First-principles data

r2SCAN+rVV10 gives Rb3AlP2 [Ibam, #72] an energy separation ΔE to the next valence band of 0.35 eV. DFT-r2SCAN gives CuAg2Zn3 [Cmmm, #65] a calculated Eg of 0.0 eV. DFT-r2SCAN predicts that Hf4NbC5 [I4/m, #87] has a mean Bader effective charge QB of Hf of 2.06 e, a mean Bader effective charge QB of Nb of 1.91 e and a mean Bader effective charge QB of C of -2.03 e. DFT-r2SCAN gives ZrRhPdAl [I-4m2, #119] an imaginary part of the interband dielectric function at 0.5 eV of 50, an imaginary part of the interband dielectric function at 0.75 eV of 28, an imaginary part of the interband dielectric function at 1 eV of 28, an imaginary part of the interband dielectric function at 1.25 eV of 27, an imaginary part of the interband dielectric function at 1.5 eV of 26 and an imaginary part of the interband dielectric function at 2 eV of 22. DFT-r2SCAN gives the Y 3d level in BaY2O4 [Pnma, #62] (reference: yttrium, in space group 194) a binding energy below the valence band edge of 154.63 eV, a core-level ΔEb of -1.17 eV, an initial-state contribution to the core-level shift of -3.50 eV and a screening correction to the initial-state core-level shift of 2.33 eV. DFT-r2SCAN predicts that SrAg(SeO3)2 [C2/c, #15] has a single-crystal elastic constant C11 of 47.1 GPa, a single-crystal elastic constant C12 of 30.5 GPa, a single-crystal elastic constant C13 of 31.2 GPa, a single-crystal elastic constant C22 of 101 GPa, a single-crystal elastic constant C23 of 53.7 GPa and a single-crystal elastic constant C33 of 85.0 GPa. DFT-PBEsol gives PbZn4Te2Se3 [Cm, #8] a transverse sound velocity vt of the polycrystalline aggregate of 1.554 km s⁻¹ and an elastic Debye temperature θD of 174.1 K. PBE0 gives the (Ga_Zn + N_O) complex in InGaZnO4 [P2/m, #10] (alloy in an ordered configuration) (remark: Ga_Zn–N_O(+4) may not be converged; the host may rearrange around N_O(+3); N_O(+3) may not be converged) a binding energy (positive means attraction) for Ga_Zn⁺¹ + N_O⁺³ ⇌ (Ga_Zn-N_O)⁺⁴ of -1.27 eV. DFT-r2SCAN predicts that V2FeB2 [P4/mbm, #127] has a Vzz(V) of 0.87 ×10²¹ V/m², an EFG asymmetry parameter η at the V site of 0.62, a magnitude of e²qQ/h at the V site of 1.09 MHz, a highest NQR transition frequency for V of 0.225 MHz, a Vzz(Fe) of 0.68 ×10²¹ V/m² and an EFG asymmetry parameter η at the Fe site of 0.00. DFT-r2SCAN predicts that Au4SnSb3 [Imm2, #44] has a volume per atom of 24 Å^3/atom. DFT-r2SCAN gives Mg6NiIn2 [P-62m, #189] a bulk modulus K of 49 GPa. DFT-r2SCAN predicts that Zr3TaRu4 [R-3m, #166] has a N(EF) including spin-orbit coupling of 0.48 per eV per atom and a cohesion energy calculated with SO coupling of 6.71 eV/atom. DFT-r2SCAN gives LaRh2B2 [I4/mmm, #139] an average interband contribution to Im(ε) in the 800–2500 nm range of 16. r2SCAN+rVV10 predicts that Cs2CrTiS4 [Fddd, #70] has a Vzz(S) of 3.55 ×10²¹ V/m², an EFG asymmetry parameter η at the S site of 0.11, a magnitude of e²qQ/h at the S site of 5.95 MHz and a highest NQR transition frequency for S of 2.98 MHz. DFT-r2SCAN gives ScAuZn2 [Fm-3m, #225] a Sc 3d electron count per atom (filled states) of 2.5, a band center ε_3d − EF of occupied Sc states of -2.20 eV, an Au 5d electron count per atom (filled states) of 9.7, a band center ε_5d − EF of occupied Au states of -5.30 eV, a Zn 3d electron count per atom (filled states) of 9.9 and a band center ε_3d − EF of occupied Zn states of -7.86 eV. DFT-r2SCAN predicts that NaRhGeO4 [Imma, #74] has an energy above hull (E_hull) of 0.0 meV/atom, an E_coh per atom of 4.69 eV/atom and a volumetric mass density of 5.53 g/cm3. DFT-r2SCAN gives Hf2PdGe2 [C2/m, #12] a plasma frequency of 2.93 eV, a Fermi velocity vF (rms) of 3.58 ×10⁵ m/s, a ρ·λ of 22.5 ×10⁻¹⁶ Ω m², a ħω_p,min of 2.51 eV, an ωp,max of 3.17 eV and a resistivity–mean free path product along the best axis of 20.0 ×10⁻¹⁶ Ω m². DFT-r2SCAN gives RhIrB [Fdd2, #43] a NN Ir–B separation of 2.11 Å and a NN Rh–B separation of 2.20 Å. r2SCAN+rVV10 gives C7H14N4O5S [P1, #1] a C 2p electron count per atom (filled states) of 2.4, a band center ε_2p − E_VBM of occupied C states of -5.93 eV, a H 1s electron count per atom (filled states) of 0.5, a band center ε_1s − E_VBM of occupied H states of -6.40 eV, an O 2p electron count per atom (filled states) of 4.7 and a band center ε_2p − E_VBM of occupied O states of -4.44 eV. r2SCAN+rVV10 gives Cs4CeNp3Se8 [R-3m] a NN Np–Se separation of 2.97 Å, a NN Ce–Se separation of 2.99 Å and a NN Cs–Se separation of 3.59 Å. r2SCAN+rVV10 gives a (001) slab of AsSe2 [C2, #5] a γ_surf of 0.2 J m⁻². rVV10 predicts that VWS3Se [P3m1, #156] has a near-Fermi-level density of states (DOS, window half-width ≈ 0.2 eV) of 0.222 states/eV per atom, a spin polarisation of the electronic states near the Fermi level of -56.61 %, a polycrystalline shear modulus in the Voigt-Reuss-Hill approximation of 30.70 GPa, a Hill-averaged Young's modulus of 77.29 GPa, an elastic modulus C11 of 184.8 GPa and an elastic modulus C12 of 51.24 GPa. DFT-r2SCAN gives a neutral N vacancy in η-Ta2N3 [Pnma] (site 4c at 0.28 0.25 0.2, N-rich) (remark: Another defect let the crystal relax to a form that is 3 meV per atom lower, so the crystal may be unstable, though in a metal so small a gain may come from the sampling of k-points) a defect formation energy (no ionic relaxation) of 2.28 eV and a total magnetic moment change ΔM of 0.0 μ_B. DFT-r2SCAN predicts that CaMg4Ga2 [Cmmm] has a mean Bader effective charge QB of Ca of 1.39 e, a mean Bader effective charge QB of Mg of 0.84 e and a mean Bader effective charge QB of Ga of -2.38 e.